Simulation summary

HfSi3C4 (space group #156) by GFN1-xTB (tight binding) → cell volume (Z = 1) 100.2 Å³, volume per atom 12.53 Å³
Na4Mn3H2S6 (space group #8) by r²SCAN → cell volume V 645.3 Å³, number of atoms in the cell 30, volume per atom 21.51 Å³
intermetallic BaCa5Zn6 (space group #65) by r²SCAN → conventional cell volume (Z = 2) 622.6 Å³
calcium oxide CaO by PBE → volume of the conventional unit cell (Z = 4) 112.7 Å³
ordered Ta1.5Nb0.5C (space group #6) by PBEsol → unit cell volume (6 atoms) 81.99 Å³
cesium silver copper fluoride Cs4Ag3CuF12 (space group #229) by r²SCAN → volume of the conventional unit cell (40 atoms) 675.6 Å³
zirconium gallium carbide Zr8Ga3C6 (space group #10) by r²SCAN → unit cell volume (17 atoms) 248.0 Å³
SrPbAsI (space group Pmm2) by PBE+D3 → conventional cell volume 185.2 Å³, number of atoms in the cell 4
intermetallic Y2ZnIn (space group #123) by HSE06 → unit-cell volume (4 atoms) 98.86 Å³
ordered Sn0.5Ge0.25Si0.25 (space group #156) by PBEsol → volume of the unit cell (8 atoms) 221.2 Å³, volume per atom 27.65 Å³
PtCu2NiSi4 (space group Pm) by r²SCAN → unit cell volume (8 atoms) 107.7 Å³, volume per atom 13.47 Å³
intermetallic YNiBi (space group #194) by r²SCAN → cell volume (6 atoms) 133.4 Å³
lanthanum scandium nitride LaSc2N3 (space group #164) by PET-OMAD-S (machine-learned potential) → cell volume V (6 atoms) 79.14 Å³, volume per atom 13.19 Å³
Ni5Os3Ta4Te8 (space group P1) by r2SCAN+rVV10 → cell volume V (20 atoms) 408.2 Å³
intermetallic ErNiGa4 (space group #63) by PBE → cell volume (24 atoms) 409.4 Å³
Sr3Sc2O5S (space group #123) by N12 → unit cell volume (Z = 1) 175.0 Å³
Te2As2S (space group #166) by r2SCAN+D4 → cell volume (hexagonal axes) 384.9 Å³, number of formula units Z 3
Rb4ClF3 (space group #221) by PBEsol+D3 → cell volume 207.6 Å³, number of formula units Z 1
Mg3Al2Si3O12 (space group Ia-3d) by r2SCAN+D4 → unit cell volume 1490 Å³, number of formula units Z 8, volume per atom 9.310 Å³
WC-type NbN by LDA → unit cell volume (2 atoms) 21.38 Å³
KLiZrTe3 (space group P21/m) by r2SCAN+rVV10 → unit-cell volume (12 atoms) 376.0 Å³
CsSrFeF6 (space group Imma) by r2SCAN+U → unit cell volume (Z = 4) 641.5 Å³
FrKPo2 (space group #187) by r2SCAN+rVV10 → unit cell volume (4 atoms) 210.6 Å³
Li4Ga3H12(BH4) (space group #6) by r²SCAN → unit cell volume (Z = 1) 244.1 Å³
barium lanthanum tantalum oxide Ba2LaTaO6 (space group #148) by MACE-MPA-0 (machine-learned potential) → unit cell volume (hexagonal axes, Z = 3) 498.5 Å³, volume per atom 16.62 Å³
yttrium rhenium iridium silicide YReIr2Si2 (space group #65) by PBE → unit-cell volume 199.1 Å³, number of atoms in the cell 12
strontium ruthenium oxide Sr2Ru2O7 (space group #46) by r²SCAN → unit cell volume (Z = 4) 572.0 Å³
indium gallium telluride In5Ga3Te8 (space group #5) by PBEsol → cell volume V 947.1 Å³, number of formula units Z 2
Rb2CdGeSe4 (space group #70) by r²SCAN → volume of the unit cell 2154 Å³, number of formula units Z 8
intermetallic RaAgAu (space group #187) by r²SCAN → unit cell volume 92.16 Å³, number of formula units Z 1
ordered Ga0.5Al0.5As (space group #166) by LAK → unit cell volume (hexagonal axes) 230.8 Å³, number of atoms in the cell 12
ScAsTe (space group #129) by r2SCAN+rVV10 → volume of the unit cell 132.2 Å³, number of atoms in the cell 6